Simulation summary

Ge<sub>3</sub>C in Imm2 | DFT (LDA) | unit cell volume (Z = 4) 269.1 Å³
Y<sub>10</sub>PN in P2/m | vdW-DF3-opt2 | volume of the conventional unit cell (Z = 1) 334.9 Å³ | volume per atom 27.91 Å³
CoNiAsP in Pmm2 | DFT-PBE | unit cell volume 105.6 Å³ | number of atoms in the cell 8
Ge<sub>3</sub>SSe<sub>2</sub> in P-3m1 | MACE-MPA-0 (machine-learned potential) | volume of the conventional unit cell (Z = 1) 131.1 Å³
LiCo<sub>3</sub>O<sub>4</sub> in Cmmm | r2SCAN+U | unit cell volume 148.5 Å³ | number of atoms in the cell 16
ordered Ga<sub>0.5</sub>Al<sub>0.5</sub>P in P-4m2 | PET-MAD-S 1.6+D3(BJ) (machine-learned potential) | volume of the unit cell (8 atoms) 160.7 Å³
MgNiP in P4/nmm | PET-OMAD-S (machine-learned potential) | unit cell volume (6 atoms) 83.54 Å³
Mg<sub>2</sub>ZnI<sub>6</sub> in C2/m | r2SCAN+D4 | unit cell volume (18 atoms) 615.3 Å³
Ta2WN3 in P-62m | DFT-PBE | unit-cell volume 68.18 Å³ | number of formula units Z 1
Ta<sub>4</sub>CO<sub>2</sub>N in P4/mmm | DFT-PBEsol | unit cell volume 181.1 Å³ | number of atoms in the cell 16 | volume per atom 11.32 Å³
RaTiO<sub>3</sub> in Pbcm | DFT-HSE06 | conventional cell volume (Z = 4) 340.0 Å³
NaGdIn11Al3F24 in Cmmm | DFT-r2SCAN | unit-cell volume (80 atoms) 1366 Å³
RuSi2 in Fm-3m | MACE-MPA-0 (machine-learned potential) | unit-cell volume 183.3 Å³ | number of formula units Z 4
Sr<sub>2</sub>PdCu in R3m | r2SCAN+SOC | volume of the unit cell (hexagonal axes, Z = 3) 387.3 Å³
Hf<sub>12</sub>ZrN<sub>7</sub> in R-3 | DFT-r2SCAN | conventional cell volume (hexagonal axes) 907.8 Å³ | number of atoms in the cell 60
NiSe2 in P-3m1 | vdW-DF-cx | conventional cell volume 54.69 Å³ | number of formula units Z 1
Sr<sub>2</sub>AuSb in Fm-3m | DFT-PBE | unit-cell volume (16 atoms) 496.6 Å³
CoIr<sub>3</sub>C in P4/mmm | PET-OMat-S (machine-learned potential) | unit-cell volume (5 atoms) 63.13 Å³ | volume per atom 12.63 Å³
NaLaZr<sub>2</sub>O<sub>6</sub> in Fm-3m | DFT-PBE | cell volume V (40 atoms) 568.3 Å³ | volume per atom 14.21 Å³
PbNdZnTaO<sub>6</sub> in F-43m | MACE-MPA-0 (machine-learned potential) | unit cell volume (40 atoms) 528.8 Å³
GdSnO in P4/nmm | DFT-HSE06 | volume of the unit cell (Z = 2) 125.7 Å³
AuCuHgSiS<sub>4</sub> in I-4 | DFT-PBEsol | cell volume (16 atoms) 320.1 Å³ | volume per atom 20.01 Å³
YAl<sub>2</sub>Si<sub>2</sub> in P-3m1 | DFT-r2SCAN | unit cell volume (Z = 1) 100.1 Å³ | volume per atom 20.02 Å³
MgTiN2 in R-3m | DFT-r2SCAN | volume of the unit cell (hexagonal axes) 117.2 Å³ | number of atoms in the cell 12
CoPdZn<sub>2</sub> in P4/mmm | DFT-r2SCAN | unit-cell volume (Z = 1) 52.36 Å³ | volume per atom 13.09 Å³
Y<sub>2</sub>ZrN<sub>3</sub> in C2/m | HSEsol | unit-cell volume (12 atoms) 158.2 Å³
Ru2Cl5Br in Amm2 | rev-vdW-DF2 | unit cell volume 366.8 Å³ | number of formula units Z 2
Ba<sub>2</sub>MgCl<sub>6</sub> in Fm-3m | DFT-r2SCAN | cell volume V 919.8 Å³ | number of formula units Z 4
NbVO<sub>5</sub> in Pmn2<sub>1</sub> | rVV10 | unit cell volume (14 atoms) 188.6 Å³ | volume per atom 13.47 Å³
Pb2ZrTiO6 in P4mm | DFT-PBE | volume of the conventional unit cell (10 atoms) 142.7 Å³
SiO2 in C2 | Tersoff (force field) | unit-cell volume (24 atoms) 447.5 Å³
Ta4MoWC2N4 in Cm | DFT-PBE | volume of the unit cell 257.5 Å³ | number of formula units Z 2